Calculated properties

cubic Pt(100)/cubic Ir2P(100) by r2SCAN+rVV10 -> work of separation W_sep 5.61 J/m2, smallest cross-interface atomic separation 2.76 angstrom, contact potential Vc 0.660 eV
Ag(111) on rutile-structured SnO2(100) by r2SCAN+rVV10 (remark: this method failed a lab check: a work of adhesion's change between two substrates) -> work of separation W_sep 0.99 J/m2, effective work of adhesion min(W_sep, 2γ_metal) 0.99 J/m2, equilibrium contact angle 102 °
Ce(111) on anti-CdI2-structured Ta2C(01−12) by r2SCAN+rVV10 -> work of separation W_sep 3.27 J/m2, effective work of adhesion min(W_sep, 2γ_metal) 2.87 J/m2, equilibrium contact angle 0 °, metal–substrate distance 2.11 angstrom
cubic KF(100)/hexagonal MoS2(0001) by r2SCAN+rVV10 -> work of separation W_sep 0.255 J/m2, smallest cross-interface atomic separation 3.38 angstrom, interfacial dipole shift -0.326 eV
trigonal La2O3(0001)/hexagonal InGaO3(0001) by r2SCAN+rVV10 -> work of separation W_sep 1.16 J/m2, smallest cross-interface atomic separation 1.84 angstrom, interfacial dipole shift 0.633 eV
Ru(0001) on rutile-structured ZnF2(110) by r2SCAN+rVV10 (remark: this method failed a lab check: a work of adhesion's change between two substrates) -> work of separation W_sep 0.93 J/m2, effective work of adhesion min(W_sep, 2γ_metal) 0.93 J/m2, equilibrium contact angle 136 °
tetragonal Co2B(101)/tetragonal Fe2B(101) by r2SCAN+rVV10 -> work of separation W_sep 6.19 J/m2, smallest cross-interface atomic separation 2.08 angstrom, contact potential Vc 0.240 eV
Cmc21 Al4CO4(010) on P42/mnm TiO2(100) by r2SCAN+rVV10 -> work of separation W_sep 1.34 J/m2, smallest cross-interface atomic separation 1.80 angstrom, interfacial dipole shift 0.610 eV